First-principles data

Compound & Symmetry & Theory & Interband ε2 at 0.5 eV & Interband ε2 at 0.75 eV & Interband ε2 at 1 eV & Interband ε2 at 1.25 eV & Interband ε2 at 1.5 eV & Interband ε2 at 2 eV \\
\hline
Ba3Sr2Mg2Au4 intermetallic & P-3m1 & r2SCAN+rVV10 & 63 & 48 & 32 & 25 & 20 & 8.5 \\